DFT results

compound & space group & system & functional & result \\
\hline
CdAl2I8 & C2/m & - & r²SCAN+rVV10 & calculated least direct gap 2.75 eV; calculated band gap with spin-orbit coupling 2.50 eV \\
Ga$_{5}$Co$_{2}$La(010) slab & Immm, #71 & 17.1-Å-thick slab & PBEsol & surface energy 1.5 J/m² \\